First-principles data

r2SCAN gives MoNbBC (space group #63) a unit cell volume of 173.0 Å³ and a number of formula units Z of 4. r2SCAN gives TlMoO3(IO3) (space group Pna21) a unit cell volume of 584.6 Å³, a number of atoms in the cell of 36 and a volume per atom of 16.24 Å³. PBEsol gives Hf3Ti3Mo2WCu3 (space group Imm2) a unit cell volume of 380.3 Å³ and a number of formula units Z of 2. MS-B86bl gives CaPbCdO2I2 (space group Cm) a unit cell volume of 372.4 Å³ and a number of atoms in the cell of 14. PBEsol gives SnCa$_{6}$O$_{8}$ (space group #225) a unit cell volume of 855.9 Å³ and a number of formula units Z of 4. r2SCAN+rVV10 gives Ca$_{3}$C$_{16}$IBr (space group #160) a unit cell volume (hexagonal axes, 63 atoms) of 871.9 Å³. PET-OMat-S (machine-learned potential) predicts that RhPtIr2 (space group P4/mmm) has a unit cell volume of 60.06 Å³ and a number of atoms in the cell of 4. PET-OMat-S (machine-learned potential) gives Mn$_{2}$Ge (space group #194) a unit cell volume (6 atoms) of 77.76 Å³. r2SCAN gives β-HgS (space group F-43m) a unit cell volume of 209.4 Å³ and a number of formula units Z of 4. PBEsol gives Zn$_{4}$Sr$_{3}$ (space group #71) a unit cell volume (Z = 2) of 385.0 Å³. PBEsol predicts that V6Mo (space group C2/m) has a unit cell volume (Z = 2) of 185.7 Å³. PBEsol predicts that Pd$_{2}$PtFe$_{2}$Mn (space group #99) has a unit cell volume of 81.16 Å³, a number of atoms in the cell of 6 and a volume per atom of 13.53 Å³. SevenNet-l3i5 (machine-learned potential) gives SnCuSbSe$_{3}$ (space group #11) a unit cell volume (12 atoms) of 309.5 Å³ and a volume per atom of 25.80 Å³. r2SCAN+rVV10 gives HgMoN2 (space group P63mc) a unit cell volume (Z = 2) of 98.72 Å³. r2SCAN predicts that Ag4Zn8In (space group Pmm2) has a unit cell volume of 212.8 Å³ and a number of formula units Z of 1. PET-MAD-S 1.6 (machine-learned potential) predicts that Ir$_{2}$Sr (space group #227) has a unit cell volume of 458.1 Å³ and a number of formula units Z of 8.